According to r²SCAN + spin-orbit coupling, disodium trithiocarbonate in No. 15 has a thermopower S (undoped, T = 900 K) of -203 μV K⁻¹. At the r²SCAN + spin-orbit coupling level, GeSe in R-3m (remark: The undoped crystal's own electrons and holes change the coefficient by 10 μV/K or more up to 10¹⁹ per cm³ at 300 K, up to 10²⁰ at 600 K and up to 10²⁰ at 900 K, and the second set's often at heavier doping and lower temperature too. Those values, of which some even have their sign reversed, hang on the gap, and on giving electrons and holes the same relaxation time. r2SCAN usually makes a gap too narrow. HSE06 gives these bands a gap of 0.23 eV) shows a thermopower S (undoped, T = 300 K) of -136 μV K⁻¹, a thermopower S (undoped, T = 600 K) of -93 μV K⁻¹ and a thermopower S (undoped, T = 900 K) of -77 μV K⁻¹. At the r²SCAN + spin-orbit coupling level, Sc₂Rh₅GaB₂ in No. 127 (remark: The undoped crystal's own electrons and holes change the coefficient by 10 μV/K or more up to 10²¹ per cm³ at 300 K, up to 10²¹ at 600 K and up to 10²¹ at 900 K, and the second set's often at heavier doping and lower temperature too. Those values hang on the overlap, and on giving electrons and holes the same relaxation time. r2SCAN can close a real gap. HSE06 gives these bands no gap) shows a thermopower S (undoped, T = 300 K) of 23 μV K⁻¹, a thermopower S (undoped, T = 600 K) of 36 μV K⁻¹ and a thermopower S (undoped, T = 900 K) of 37 μV K⁻¹. At the DFT-HSE06 level, SmCdGa in No. 189 shows an undoped a-axis Seebeck coefficient at 300 K of -5 μV K⁻¹, an undoped a-axis Seebeck coefficient at 600 K of -14 μV K⁻¹, an undoped a-axis Seebeck coefficient at 900 K of -24 μV K⁻¹, a c-axis Seebeck coefficient α_c (undoped, T = 300 K) of -18 μV K⁻¹, a c-axis Seebeck coefficient α_c (undoped, T = 600 K) of -28 μV K⁻¹ and a c-axis Seebeck coefficient α_c (undoped, T = 900 K) of -24 μV K⁻¹. At the r²SCAN + spin-orbit coupling level, CuHg2AlS4 in I-4 (remark: The undoped crystal's own electrons and holes change the coefficient by 10 μV/K or more up to 10¹⁹ per cm³ at 600 K and up to 10²⁰ at 900 K, and the second set's often at heavier doping and lower temperature too. Those values, of which some even have their sign reversed, hang on the gap, and on giving electrons and holes the same relaxation time. r2SCAN usually makes a gap too narrow. HSE06 gives these bands a gap of 1.33 eV) shows a thermopower S (undoped, T = 300 K) of -665 μV K⁻¹, a thermopower S (undoped, T = 600 K) of -318 μV K⁻¹ and a thermopower S (undoped, T = 900 K) of -213 μV K⁻¹. According to HSE06 + spin-orbit coupling, 2H-copper indium oxide has a thermopower S (undoped, T = 900 K) of -626 μV K⁻¹. At the HSE06 + spin-orbit coupling level, ordered Sn₀.₈Ge₀.₂Se in No. 79 shows an undoped a-axis Seebeck coefficient at 300 K of -56 μV K⁻¹, an undoped a-axis Seebeck coefficient at 600 K of -9 μV K⁻¹, an undoped a-axis Seebeck coefficient at 900 K of 19 μV K⁻¹, a c-axis Seebeck coefficient α_c (undoped, T = 300 K) of -137 μV K⁻¹, a c-axis Seebeck coefficient α_c (undoped, T = 600 K) of -90 μV K⁻¹ and a c-axis Seebeck coefficient α_c (undoped, T = 900 K) of -64 μV K⁻¹. At the HSE06 + spin-orbit coupling level, Ba₄Bi₃SbO₁₂ in No. 12 shows a thermopower S (undoped, best-conducting direction, 900 K) of 30 μV K⁻¹, a thermoelectric power of the undoped crystal along its second-best conducting axis at 900 K of 107 μV K⁻¹ and an intrinsic S at T = 900 K along the principal axis with the smallest σ of -237 μV K⁻¹. According to HSE06 + spin-orbit coupling, Ge3Te2Se in Pmmn has a c-axis Seebeck coefficient α_c (undoped, T = 300 K) of -426 μV K⁻¹. According to HSE06 + spin-orbit coupling, ordered CdTe₀.₈Se₀.₂ in No. 156 has a thermopower S (undoped, T = 600 K) of -431 μV K⁻¹ and a thermopower S (undoped, T = 900 K) of -306 μV K⁻¹. According to r²SCAN + spin-orbit coupling, ZnSnAsP in No. 24 (remark: The undoped crystal's own electrons and holes change the coefficient by 10 μV/K or more up to 10¹⁸ per cm³ at 900 K, and the second set's often at heavier doping and lower temperature too. Those values hang on the gap, and on giving electrons and holes the same relaxation time. r2SCAN usually makes a gap too narrow. HSE06 gives these bands a gap of 1.13 eV) has a thermopower S (undoped, T = 600 K) of -406 μV K⁻¹ and a thermopower S (undoped, T = 900 K) of -256 μV K⁻¹. According to r²SCAN + spin-orbit coupling, AuGaO₂ in No. 166 (remark: The undoped crystal's own electrons and holes change the coefficient by 10 μV/K or more up to 10¹⁸ per cm³ at 300 K, up to 10²⁰ at 600 K and up to 10²⁰ at 900 K, and the second set's often at heavier doping and lower temperature too. Those values hang on the gap, and on giving electrons and holes the same relaxation time. r2SCAN usually makes a gap too narrow. HSE06 gives these bands a gap of 0.94 eV) has a thermopower S (undoped, T = 300 K) of 92 μV K⁻¹, a thermopower S (undoped, T = 600 K) of 66 μV K⁻¹ and a thermopower S (undoped, T = 900 K) of 46 μV K⁻¹. At the HSE06 + spin-orbit coupling level, In₂GeTe₄ in No. 82 shows a thermopower S (undoped, T = 600 K) of -176 μV K⁻¹ and a thermopower S (undoped, T = 900 K) of -104 μV K⁻¹. According to r²SCAN + spin-orbit coupling, C₁₂H₂AgBr₂N₄ in No. 2 (remark: The undoped crystal's own electrons and holes change the coefficient by 10 μV/K or more up to 10¹⁸ per cm³ at 300 K, up to 10²⁰ at 600 K and up to 10²⁰ at 900 K, and the second set's often at heavier doping and lower temperature too. Those values hang on the gap, and on giving electrons and holes the same relaxation time. r2SCAN usually makes a gap too narrow. HSE06 gives these bands a gap of 0.55 eV) has a thermopower S (undoped, T = 300 K) of 16 μV K⁻¹, a thermopower S (undoped, T = 600 K) of 58 μV K⁻¹ and a thermopower S (undoped, T = 900 K) of 63 μV K⁻¹. According to HSE06 + spin-orbit coupling, BaSrMgAs₂ in No. 36 has a thermopower S (undoped, T = 900 K) of -330 μV K⁻¹. At the r²SCAN + spin-orbit coupling level, ordered MgSnAs₀.₅P₁.₅ in No. 5 shows a thermopower S (undoped, best-conducting direction, 900 K) of -300 μV K⁻¹, a thermoelectric power of the undoped crystal along its second-best conducting axis at 900 K of -418 μV K⁻¹ and an intrinsic S at T = 900 K along the principal axis with the smallest σ of -472 μV K⁻¹. At the HSE06 + spin-orbit coupling level, AgScSnS₄ in No. 74 shows an undoped a-axis Seebeck coefficient at 600 K of -603 μV K⁻¹, an undoped a-axis Seebeck coefficient at 900 K of -368 μV K⁻¹, a thermoelectric power of the undoped crystal parallel to the b axis at 600 K of -201 μV K⁻¹, a thermoelectric power of the undoped crystal parallel to the b axis at 900 K of -192 μV K⁻¹, a c-axis Seebeck coefficient α_c (undoped, T = 600 K) of -438 μV K⁻¹ and a c-axis Seebeck coefficient α_c (undoped, T = 900 K) of -271 μV K⁻¹. At the HSE06 + spin-orbit coupling level, Cu2CdSiSe4 in I-42m shows a thermopower S (undoped, T = 900 K) of -532 μV K⁻¹. According to r²SCAN + spin-orbit coupling, Hf₂ZrNi₄Bi₄ in No. 121 (remark: The undoped crystal's own electrons and holes change the coefficient by 10 μV/K or more up to 10¹⁸ per cm³ at 600 K and up to 10²⁰ at 900 K, and the second set's often at heavier doping and lower temperature too. Those values, of which some even have their sign reversed, hang on the gap, and on giving electrons and holes the same relaxation time. HSE06 gives these bands a gap of 0.63 eV) has a thermopower S (undoped, T = 300 K) of 85 μV K⁻¹, a thermopower S (undoped, T = 600 K) of -65 μV K⁻¹ and a thermopower S (undoped, T = 900 K) of -124 μV K⁻¹. According to r²SCAN + spin-orbit coupling, MgSb₄Se₇ in No. 12 (remark: The undoped crystal's own electrons and holes change the coefficient by 10 μV/K or more up to 10¹⁸ per cm³ at 600 K and up to 10¹⁹ at 900 K, and the second set's often at heavier doping and lower temperature too. Those values, of which some even have their sign reversed, hang on the gap, and on giving electrons and holes the same relaxation time. r2SCAN usually makes a gap too narrow. HSE06 gives these bands a gap of 0.57 eV) has a thermopower S (undoped, best-conducting direction, 300 K) of -282 μV K⁻¹, a thermopower S (undoped, best-conducting direction, 600 K) of -177 μV K⁻¹, a thermopower S (undoped, best-conducting direction, 900 K) of -137 μV K⁻¹, a thermoelectric power of the undoped crystal along its second-best conducting axis at 300 K of -429 μV K⁻¹, a thermoelectric power of the undoped crystal along its second-best conducting axis at 600 K of -261 μV K⁻¹ and a thermoelectric power of the undoped crystal along its second-best conducting axis at 900 K of -174 μV K⁻¹. According to r²SCAN + spin-orbit coupling, W₂MoTe₄Se₂ in No. 156 (remark: The undoped crystal's own electrons and holes change the coefficient by 10 μV/K or more up to 10¹⁸ per cm³ at 300 K, up to 10¹⁹ at 600 K and up to 10²⁰ at 900 K, and the second set's often at heavier doping and lower temperature too. Those values, of which some even have their sign reversed, hang on the gap, and on giving electrons and holes the same relaxation time. r2SCAN usually makes a gap too narrow. HSE06 gives these bands a gap of 0.38 eV) has an undoped a-axis Seebeck coefficient at 300 K of -87 μV K⁻¹, an undoped a-axis Seebeck coefficient at 600 K of -90 μV K⁻¹ and an undoped a-axis Seebeck coefficient at 900 K of -98 μV K⁻¹. According to r²SCAN + spin-orbit coupling, Au2SnF8 in P-1 (remark: The undoped crystal's own electrons and holes change the coefficient by 10 μV/K or more up to 10¹⁸ per cm³ at 900 K, and the second set's often at heavier doping and lower temperature too. Those values hang on the gap, and on giving electrons and holes the same relaxation time. r2SCAN usually makes a gap too narrow. HSE06 gives these bands a gap of 3.03 eV; The holes are so heavy that they may hop rather than move in bands, which the calculation assumes) has a thermopower S (undoped, T = 900 K) of -816 μV K⁻¹. According to HSE06 + spin-orbit coupling, SrBiO3 in R-3c has a thermopower S (undoped, T = 300 K) of 5 μV K⁻¹, a thermopower S (undoped, T = 600 K) of 7 μV K⁻¹ and a thermopower S (undoped, T = 900 K) of 7 μV K⁻¹. According to HSE06 + spin-orbit coupling, Cu₂ZnSnSeS₃ in No. 1 has a thermopower S (undoped, best-conducting direction, 600 K) of -444 μV K⁻¹, a thermopower S (undoped, best-conducting direction, 900 K) of -291 μV K⁻¹, a thermoelectric power of the undoped crystal along its second-best conducting axis at 600 K of -667 μV K⁻¹, a thermoelectric power of the undoped crystal along its second-best conducting axis at 900 K of -396 μV K⁻¹, an intrinsic S at T = 600 K along the principal axis with the smallest σ of -621 μV K⁻¹ and an intrinsic S at T = 900 K along the principal axis with the smallest σ of -346 μV K⁻¹. At the HSE06 + spin-orbit coupling level, ordered Hg₀.₅Zn₀.₅Te in No. 31 shows an undoped a-axis Seebeck coefficient at 600 K of -283 μV K⁻¹, an undoped a-axis Seebeck coefficient at 900 K of -224 μV K⁻¹, a thermoelectric power of the undoped crystal parallel to the b axis at 600 K of -516 μV K⁻¹, a thermoelectric power of the undoped crystal parallel to the b axis at 900 K of -359 μV K⁻¹, a c-axis Seebeck coefficient α_c (undoped, T = 600 K) of -550 μV K⁻¹ and a c-axis Seebeck coefficient α_c (undoped, T = 900 K) of -359 μV K⁻¹. According to r²SCAN + spin-orbit coupling, SrYCuSe₃ in No. 63 has an undoped a-axis Seebeck coefficient at 600 K of -435 μV K⁻¹, an undoped a-axis Seebeck coefficient at 900 K of -362 μV K⁻¹, a thermoelectric power of the undoped crystal parallel to the b axis at 600 K of -461 μV K⁻¹ and a thermoelectric power of the undoped crystal parallel to the b axis at 900 K of -360 μV K⁻¹. At the r²SCAN + spin-orbit coupling level, BaSrAuN in No. 63 (remark: The undoped crystal's own electrons and holes change the coefficient by 10 μV/K or more up to 10¹⁹ per cm³ at 300 K, up to 10²⁰ at 600 K and up to 10²¹ at 900 K, and the second set's often at heavier doping and lower temperature too. Those values, of which some even have their sign reversed, hang on the gap, and on giving electrons and holes the same relaxation time. r2SCAN usually makes a gap too narrow) shows a thermopower S (undoped, T = 600 K) of -57 μV K⁻¹ and a thermopower S (undoped, T = 900 K) of -92 μV K⁻¹. According to r²SCAN + spin-orbit coupling, ordered GeTe₀.₈Se₀.₂ in No. 139 (remark: The undoped crystal's own electrons and holes change the coefficient by 10 μV/K or more up to 10¹⁸ per cm³ at 300 K, up to 10¹⁹ at 600 K and up to 10²⁰ at 900 K, and the second set's often at heavier doping and lower temperature too. Those values hang on the gap, and on giving electrons and holes the same relaxation time. r2SCAN usually makes a gap too narrow. HSE06 gives these bands a gap of 0.25 eV) has an undoped a-axis Seebeck coefficient at 600 K of 123 μV K⁻¹ and an undoped a-axis Seebeck coefficient at 900 K of 98 μV K⁻¹. At the HSE06 + spin-orbit coupling level, Au₃SbS₃ in No. 161 shows a thermopower S (undoped, T = 900 K) of -605 μV K⁻¹. According to r²SCAN + spin-orbit coupling, SrZn₂P₂ in No. 164 (remark: The undoped crystal's own electrons and holes change the coefficient by 10 μV/K or more up to 10¹⁸ per cm³ at 900 K, and the second set's often at heavier doping and lower temperature too. Those values hang on the gap, and on giving electrons and holes the same relaxation time. r2SCAN usually makes a gap too narrow. HSE06 gives these bands a gap of 1.45 eV) has a thermopower S (undoped, T = 600 K) of -165 μV K⁻¹ and a thermopower S (undoped, T = 900 K) of -138 μV K⁻¹. According to HSE06 + spin-orbit coupling, Al₃BC in No. 194 has a thermopower S (undoped, T = 600 K) of -301 μV K⁻¹ and a thermopower S (undoped, T = 900 K) of -204 μV K⁻¹. At the r²SCAN + spin-orbit coupling level, Ba₃Al₂P₄ in No. 62 shows a thermopower S (undoped, T = 900 K) of -209 μV K⁻¹.